Computed values

Formula & Space group & Case & Method & Result \\
\hline
Al₄MnSe₈Zn & C2 & 300 K & r²SCAN & a-axis lattice thermal conductivity of a single 100 nm grain 3.2 W/m·K; lattice thermal conductivity along the b axis within a single 100 nm grain 3.9 W/m·K; lattice thermal conductivity κL of an individual 100 nm crystallite along the c axis 3.1 W/m·K \\
ordered Ca₂Ge₀.₅Si₀.₅ & R3̄m & 300 K & r²SCAN & a-axis lattice thermal conductivity of a single 100 nm grain 3.7 W/m·K; lattice thermal conductivity along the b axis within a single 100 nm grain 3.7 W/m·K; lattice thermal conductivity κL of an individual 100 nm crystallite along the c axis 3.8 W/m·K \\
trirutile-type F₆GeLi₂ & - & 300 K & r²SCAN & a-axis lattice thermal conductivity of a single 100 nm grain 3.5 W/m·K; lattice thermal conductivity along the b axis within a single 100 nm grain 3.5 W/m·K; lattice thermal conductivity κL of an individual 100 nm crystallite along the c axis 2.4 W/m·K \\
In₂MgN₂ & R3̄m & 300 K & r²SCAN & a-axis lattice thermal conductivity of a single 100 nm grain 7.0 W/m·K; lattice thermal conductivity along the b axis within a single 100 nm grain 7.0 W/m·K; lattice thermal conductivity κL of an individual 100 nm crystallite along the c axis 3.9 W/m·K \\
CsTmCdTe3 & Cmcm & at 300 K & r2SCAN+rVV10 & a-axis lattice thermal conductivity of a single 100 nm grain 1.3 W/m·K; lattice thermal conductivity along the b axis within a single 100 nm grain 0.38 W/m·K; lattice thermal conductivity κL of an individual 100 nm crystallite along the c axis 0.98 W/m·K \\
ordered Mg₂Ge₀.₅Si₀.₅ & R3̄m & 600 K & r²SCAN & a-axis lattice thermal conductivity of a single 100 nm grain 2.9 W/m·K; lattice thermal conductivity along the b axis within a single 100 nm grain 2.9 W/m·K; lattice thermal conductivity κL of an individual 100 nm crystallite along the c axis 2.5 W/m·K \\
Sr2BN2I & P21/m & at 600 K & r²SCAN & a-axis lattice thermal conductivity of a single 100 nm grain 0.63 W/m·K; lattice thermal conductivity κL of an individual 100 nm crystallite along the c axis 0.54 W/m·K \\
Ga₇S₁₀ & R32 & 300 K & r²SCAN & a-axis lattice thermal conductivity of a single 100 nm grain 1.5 W/m·K; lattice thermal conductivity along the b axis within a single 100 nm grain 1.5 W/m·K; lattice thermal conductivity κL of an individual 100 nm crystallite along the c axis 3.2 W/m·K \\
Cs₄F₁₀Ni₃ & Cmce & 300 K & r2SCAN+U & a-axis lattice thermal conductivity of a single 100 nm grain 1.0 W/m·K; lattice thermal conductivity along the b axis within a single 100 nm grain 0.59 W/m·K; lattice thermal conductivity κL of an individual 100 nm crystallite along the c axis 0.99 W/m·K \\
B₂BaO₆Pt & R3̄ & 300 K & r²SCAN & a-axis lattice thermal conductivity of a single 100 nm grain 5.5 W/m·K; lattice thermal conductivity along the b axis within a single 100 nm grain 5.5 W/m·K; lattice thermal conductivity κL of an individual 100 nm crystallite along the c axis 2.7 W/m·K \\
B₄LaMo₃O₁₂ & R32 & 600 K & r2SCAN+U & a-axis lattice thermal conductivity of a single 100 nm grain 1.7 W/m·K; lattice thermal conductivity along the b axis within a single 100 nm grain 1.7 W/m·K; lattice thermal conductivity κL of an individual 100 nm crystallite along the c axis 1.5 W/m·K \\
Y2GeO5 & Pnma & at 300 K & r²SCAN & a-axis lattice thermal conductivity of a single 100 nm grain 3.9 W/m·K; lattice thermal conductivity along the b axis within a single 100 nm grain 7.2 W/m·K; lattice thermal conductivity κL of an individual 100 nm crystallite along the c axis 3.5 W/m·K \\